Calculated properties

Compound	Space group	Case	Functional	Remark	Result
GaAlTeS	P3m1	-	r²SCAN+rVV10 shifted to the HSE06 gap	-	theoretical onset–gap separation (E_onset − E_gap) 0.34 eV; energy at which direct absorption first reaches 10 per micrometre 2.87 eV; 589 nm absorption coefficient due to k-conserving transitions 1.6 per μm; ideal solar cell efficiency η (thickness L = 0.5 μm, direct absorption) 19.9 %
tetragonal PbTiO3 (100)/antifluorite Na2O (111), coincidence cell 2	-	-	r²SCAN+rVV10	-	ideal work of separation (W_sep) 1.39 J m-2; minimum interfacial distance 1.82 Å; dipole-induced potential shift at the interface 3.18 eV
ScNiPt2	P4/mmm	-	r²SCAN	-	CIELAB lightness 81; a* coordinate in CIELAB color space 1; b* -2; metric chroma C*_ab 2
MgHg3ZnTe5	R3m	-1.2% uniaxial strain along [11-20]	HSE	-	theoretical smallest direct gap 0.505 eV
orthorhombic PbZrO3 (011) grown on hexagonal MoTe2 (0001)	-	-	r²SCAN+rVV10 with HSE06 band edges	-	valence band discontinuity ΔE_v (positive if higher in PbZrO3) -1.58 eV; conduction band discontinuity ΔE_c (positive if higher in PbZrO3) 0.75 eV
CsCrP2Se5S2	C2	-	r²SCAN+rVV10	-	Bader volume averaged over Cs sites 38.3 Å^3; Bader volume averaged over Cr sites 10.6 Å^3; Bader volume averaged over P sites 13.6 Å^3; Bader volume averaged over Se sites 32.3 Å^3; Bader volume averaged over S sites 30.6 Å^3
NbSiAs	P4/nmm	-	HSE06 + SOC	-	undoped thermopower S at 300 K with relaxation time inversely proportional to the DOS -9 μV/K; undoped thermopower S at 600 K with relaxation time inversely proportional to the DOS -13 μV/K; undoped thermopower S at 900 K with relaxation time inversely proportional to the DOS -17 μV/K
KMnNpO6	P312	-	r²SCAN+U	-	theoretical smallest direct gap 1.33 eV; theoretical band gap in the presence of spin-orbit coupling 0.98 eV
ZnGe13Si17P	P1	-	r²SCAN	-	Zn-site V_zz 1.61 ×10²¹ V/m²; η_Q(Zn) 0.88; absolute value of the nuclear quadrupole coupling constant of zinc 4.74 MHz; highest-frequency Zn NQR line 1.28 MHz; P-site V_zz -6.11 ×10²¹ V/m²; η_Q(P) 0.17
SrCaSe2	P4/nmm	Li on Ca's site	r²SCAN+rVV10 with HSE06 band edges	further charges may be stable	number of unpaired electrons (q = 0) 1; number of unpaired electrons (q = -1) 0.00
half-Heusler TiNiGe	-	-	r²SCAN	-	ratio of bulk to shear moduli (K/G) 1.70; speed of sound (longitudinal) 6.52 km s⁻¹; speed of sound (transverse waves) 3.75 km s⁻¹; average sound velocity 4.16 km s⁻¹; Θ_D 505 K; κ_ph,min 1.3 W m-1 K-1
perovskite CsCaH3	-	-	r²SCAN	-	ε(0) 8
TeSe2	C2	+0.8% uniaxial strain parallel to [010]	r²SCAN+D3(BJ)	-	cell volume per atom 29 Å^3/atom
MgTi4Se8	C2/m	-	HSE	-	theoretical band gap 0.1 eV
ilmenite CdSnO3	R-3	uniaxial ε_[11-20] = +1.5%, ε_⊥ = 0	GGA-PBEsol	without LO-TO splitting	highest phonon wavenumber at q = 0 (without LO–TO splitting) 584 cm-1
MgSnN2	I-42d	N on Sn's site	r²SCAN with HSE06 band edges	-	photoluminescence linewidth at 300 K for recombination of a valence-band hole with the defect in charge state 0 0.43 eV
Fe2CoRuSb8	P2/m	-	r²SCAN	-	saturation magnetic polarisation J_s 0.023 T; DOS spin polarization at E_F 5 %
CF2OS	P21/c	(010) in-plane biaxial strain of -2.25%	SCAN+rVV10	-	theoretical band gap 3.7 eV
Co6Ir2B	P42/m	-	r²SCAN	-	cell volume per atom 11 Å^3/atom
Pt2CuAl	P4/mmm	-	HSE	-	cell volume per atom 14 Å^3/atom
Ag2Ba2SrDy2O5Se2	Cmc21	temperature: 300	Boltzmann equation in PET-OMat, on a structure that the potential relaxed and DFT didn't	-	mean relative phonon linewidth at 300 K (BTE, machine-learning potential) 12.20 %
eta-Ti3N2	-	at a pressure of 4.5 GPa	r²SCAN	without LO-TO splitting	highest phonon wavenumber at q = 0 (without LO–TO splitting) 561 cm-1
γ-CuTi-type TiAg	-	-	r²SCAN	-	electron–phonon mass-enhancement parameter λ 0.17; percentage of the electron-phonon coupling constant λ from the three lowest branches 29 %; superconducting T_c 0.00 K; T_c^aniso 0.00 K; electronic specific heat coefficient γ including electron-phonon enhancement 1.8 mJ/(K² mol of formula units); DOS at E_F summed over both spin channels 0.33 per eV per atom
LiBa3RuNb4O15	P-1	-	r²SCAN	-	bulk modulus 111 GPa